First-principles data

| Formula | Symmetry | Functional | Result |
|---|---|---|---|
| tetragonal CrO₆W | #129 | PET-MAD-S 1.6 (machine-learned potential) | cell volume (16 atoms) 224.8 Å³ |
| YAu2 | I4/mmm | r2SCAN0 | cell volume 124.1 Å³; number of atoms in the cell 6 |